| Formula | Space group | System | observed | Theory | Calculated bandgap [eV] |
|---|---|---|---|---|---|
| Sc₀.₅Cr₀.₅N | Fm3̄m, No. 225 | statistically disordered mixed crystal | - | HSE06 hybrid DFT | 1.8 |
| monoclinic SrP₂O₆ | P2₁, No. 4 | - | SrP2O6 (amorphous): optical gap = 6.8 eV (metaphosphate glass, thin sample, edge at 180 nm, VUV transmission edge) | HSE06 hybrid DFT | 7.7 |